[r2SCAN] YCoZn in C2/m, #12 (remark: metallic, and in good metals electrons carry most of the heat): Pugh's ratio B/G = 3.04, longitudinal wave speed cL = 4.32 km s⁻¹, vt = 2.07 km s⁻¹, mean sound velocity vm = 2.32 km s⁻¹, T_Debye = 264 K, theoretical minimum κL = 0.68 W/(m·K)
[HSE06] cadmium phosphorus triselenide in C2/m, #12: calculated minimum vertical gap between the valence and conduction bands = 2.49 eV, calculated Eg (with SOC) = 2.05 eV [measured: Cd2P2Se6 (rhombohedral, R-3): band gap = 2.28 eV]
[r2SCAN] ScCuGa in Pnma, #62: mean Bader effective charge QB of Sc = 1.57 e, mean Bader effective charge QB of Cu = -0.86 e, mean Bader effective charge QB of Ga = -0.71 e
[HISS] Cd₃Sn in P4/mmm, #123, keeping the In₃Sn lattice: calculated VBM–CBM gap = 0.00 eV
[r2SCAN] RbNaMo₃O₁₀ in Pnma, #62: number of electrons in occupied 4p states per Rb atom = 6.0, occupied Rb 4p band centre relative to the VBM = -7.99 eV, number of electrons in occupied 4d states per Mo atom = 3.4, occupied Mo 4d band centre relative to the VBM = -3.71 eV, number of electrons in occupied 2p states per O atom = 4.7, occupied O 2p band centre relative to the VBM = -2.02 eV
[r2SCAN] TiTaFe6 in R-3m: bulk modulus B0 = 163 GPa
[r2SCAN+rVV10 and r2SCAN] SrCaMgP₂ in Cmc2₁, #36: conduction-band Fröhlich electron–phonon coupling constant = 0.954, e⁻ polaron binding energy = 34 meV, effective mass of the electron polaron = 0.45 mₑ, hole–LO-phonon Fröhlich coupling αh = 1.14, polaron binding energy for holes = 42 meV, hole-polaron mass m_pol = 0.70 mₑ
[r2SCAN+rVV10] CdI2-type PdTe₂(0001) deposited on orthorhombic NiSi(001): ideal work of separation = 1.38 J/m², d_min (film–substrate) = 2.47 Å, contact potential = 0.27 eV
[r2SCAN] Y4Cu3In in Pmm2: logarithmic volume derivative of the magnetic moment = -0.92, modulus of hydrostatic compression = 67.1 GPa
[r2SCAN] AuSiP in R3m, #160: energy above hull (E_hull) = 0.0 meV per atom, cohesion energy = 4.06 eV per atom, mass density = 6.98 g/cm3, E_form (SOC) = -0.233 eV per atom
[PBEsol] BeCdZn2S4 in Amm2: static relative permittivity = 9.1
[r2SCAN] Sr₁₂GdBi₁₀Cu₁₂ScS₃₆(011) slab in Pm, #6: γ_surf = 0.42 J/m²